Calculated properties

compound; symmetry; theory; result
orthorhombic Bi3Hf4S; Pmmn, orthorhombic; r2SCAN+rVV10; "S 3p orbital occupancy per atom 4.5; occupied S 3p band center relative to the Fermi level -4.89 eV"
tetragonal CoFeGdSi2; I-4m2, tetragonal; DFT-r2SCAN; "Co 3d orbital occupancy per atom 8.0; occupied Co 3d band center relative to the Fermi level -2.02 eV; Si 3p orbital occupancy per atom 3.0; occupied Si 3p band center relative to the Fermi level -3.46 eV"
orthorhombic F11Np2Th; Ibam, orthorhombic; r2SCAN+U; "Th 6d orbital occupancy per atom 1.1; occupied Th 6d band center relative to the Fermi level -6.68 eV; Th 5f orbital occupancy per atom 0.5; occupied Th 5f band center relative to the Fermi level -5.82 eV; Np 6d orbital occupancy per atom 1.0; occupied Np 6d band center relative to the Fermi level -6.43 eV"
tetragonal AuGe2LaNi; I-4m2, tetragonal; DFT-r2SCAN; "La 5d orbital occupancy per atom 2.2; occupied La 5d band center relative to the Fermi level -2.66 eV; La 4f orbital occupancy per atom 0.2; occupied La 4f band center relative to the Fermi level -2.00 eV; Ni 3d orbital occupancy per atom 8.9; occupied Ni 3d band center relative to the Fermi level -1.47 eV"
orthorhombic ClO3SeTb; Pnma, orthorhombic; DFT-r2SCAN; "O 2p orbital occupancy per atom 4.9; band center ε_2p − E_VBM of occupied O states -2.37 eV"
tetragonal Ga2Ir3V; P4/mmm, tetragonal; DFT-r2SCAN; "Ga 4p orbital occupancy per atom 2.2; occupied Ga 4p band center relative to the Fermi level -5.30 eV"
cubic Ba2O6PdPo; Fm-3m, cubic; DFT-r2SCAN; "O 2p orbital occupancy per atom 5.0; band center ε_2p − E_VBM of occupied O states -2.98 eV"
NbWMo; P3m1; DFT-r2SCAN; "Nb 4d orbital occupancy per atom 4.2; occupied Nb 4d band center relative to the Fermi level -2.30 eV; W 5d orbital occupancy per atom 4.9; occupied W 5d band center relative to the Fermi level -2.47 eV; Mo 4d orbital occupancy per atom 5.2; occupied Mo 4d band center relative to the Fermi level -2.47 eV"
AgMnS2; Cm; DFT-r2SCAN; "Ag 4d orbital occupancy per atom 9.8; occupied Ag 4d band center relative to the Fermi level -3.95 eV; Mn 3d orbital occupancy per atom 5.2; occupied Mn 3d band center relative to the Fermi level -3.47 eV; S 3p orbital occupancy per atom 4.9; occupied S 3p band center relative to the Fermi level -3.63 eV"
tetragonal BNi3; I-4, tetragonal; DFT-r2SCAN; "Ni 3d orbital occupancy per atom 8.8; occupied Ni 3d band center relative to the Fermi level -2.19 eV; B 2p orbital occupancy per atom 2.8; occupied B 2p band center relative to the Fermi level -4.84 eV"
hexagonal Ca2Ga6La; P6/mmm, hexagonal; DFT-r2SCAN; "La 5d orbital occupancy per atom 2.0; occupied La 5d band center relative to the Fermi level -1.97 eV; La 4f orbital occupancy per atom 0.1; occupied La 4f band center relative to the Fermi level -1.54 eV; Ga 4s orbital occupancy per atom 1.0; occupied Ga 4s band center relative to the Fermi level -6.75 eV"
tetragonal Cu6Ge2Y; P4/mmm, tetragonal; DFT-r2SCAN; "Y 4d orbital occupancy per atom 2.2; occupied Y 4d band center relative to the Fermi level -2.78 eV; Cu 3d orbital occupancy per atom 9.8; occupied Cu 3d band center relative to the Fermi level -3.21 eV; Ge 4s orbital occupancy per atom 1.4; occupied Ge 4s band center relative to the Fermi level -9.48 eV"
TiSe; Pnma; DFT-r2SCAN; "Ti 3d orbital occupancy per atom 3.0; occupied Ti 3d band center relative to the Fermi level -2.06 eV; Se 4p orbital occupancy per atom 4.6; occupied Se 4p band center relative to the Fermi level -4.77 eV"
monoclinic Ba3Rh2Zn; P21/c, monoclinic; DFT-r2SCAN; "Ba 5p orbital occupancy per atom 6.0; occupied Ba 5p band center relative to the Fermi level -13.91 eV; Rh 4d orbital occupancy per atom 8.9; occupied Rh 4d band center relative to the Fermi level -1.81 eV; Zn 3d orbital occupancy per atom 10; occupied Zn 3d band center relative to the Fermi level -7.14 eV"
cubic AgInLiSc; F-43m, cubic; DFT-r2SCAN; "Sc 3d orbital occupancy per atom 1.9; occupied Sc 3d band center relative to the Fermi level -1.67 eV; Ag 4d orbital occupancy per atom 9.7; occupied Ag 4d band center relative to the Fermi level -5.57 eV; In 5s orbital occupancy per atom 1.3; occupied In 5s band center relative to the Fermi level -6.17 eV"
trigonal V2W; P-3m1, trigonal; DFT-r2SCAN; "V 3d orbital occupancy per atom 3.9; occupied V 3d band center relative to the Fermi level -1.48 eV; W 5d orbital occupancy per atom 5.1; occupied W 5d band center relative to the Fermi level -2.27 eV"
hexagonal As2GaSc6; P-62m, hexagonal; DFT-r2SCAN; "As 4s orbital occupancy per atom 1.6; occupied As 4s band center relative to the Fermi level -11.74 eV; As 4p orbital occupancy per atom 4.1; occupied As 4p band center relative to the Fermi level -3.79 eV"
tetragonal CaGa3Ir; I4mm, tetragonal; DFT-r2SCAN; "Ir 5d orbital occupancy per atom 8.2; occupied Ir 5d band center relative to the Fermi level -2.65 eV; Ga 4s orbital occupancy per atom 1.2; occupied Ga 4s band center relative to the Fermi level -6.54 eV; Ga 4p orbital occupancy per atom 2.2; occupied Ga 4p band center relative to the Fermi level -3.38 eV"
monoclinic AsN2Se2; C2/m, monoclinic; r2SCAN+rVV10; "Se 4p orbital occupancy per atom 4.2; occupied Se 4p band center relative to the Fermi level -2.55 eV"
orthorhombic NdZn2; Imma, orthorhombic; DFT-r2SCAN; "Nd 5d orbital occupancy per atom 2.8; occupied Nd 5d band center relative to the Fermi level -1.74 eV; Zn 3d orbital occupancy per atom 9.9; occupied Zn 3d band center relative to the Fermi level -7.20 eV"
hexagonal PtSnSr; P-62m, hexagonal; DFT-r2SCAN; "Pt 5d orbital occupancy per atom 9.3; occupied Pt 5d band center relative to the Fermi level -3.10 eV; Sn 5s orbital occupancy per atom 1.6; occupied Sn 5s band center relative to the Fermi level -7.38 eV; Sn 5p orbital occupancy per atom 3.0; occupied Sn 5p band center relative to the Fermi level -2.79 eV"
tetragonal FOY; P4/nmm, tetragonal; DFT-r2SCAN; "Y 4d orbital occupancy per atom 1.1; band center ε_4d − E_VBM of occupied Y states -2.66 eV; O 2p orbital occupancy per atom 4.9; band center ε_2p − E_VBM of occupied O states -1.42 eV; F 2p orbital occupancy per atom 5.6; band center ε_2p − E_VBM of occupied F states -4.15 eV"
Ba5Rh2Zn5; C2/m; DFT-r2SCAN; "Ba 5p orbital occupancy per atom 6.0; occupied Ba 5p band center relative to the Fermi level -14.02 eV; Rh 4d orbital occupancy per atom 9.0; occupied Rh 4d band center relative to the Fermi level -1.84 eV; Zn 3d orbital occupancy per atom 10; occupied Zn 3d band center relative to the Fermi level -7.31 eV"
rhombohedral Ag2Al7La2Y; R-3m, rhombohedral; DFT-r2SCAN; "La 5d orbital occupancy per atom 2.5; occupied La 5d band center relative to the Fermi level -2.05 eV; La 4f orbital occupancy per atom 0.2; occupied La 4f band center relative to the Fermi level -1.37 eV; Y 4d orbital occupancy per atom 2.0; occupied Y 4d band center relative to the Fermi level -2.06 eV"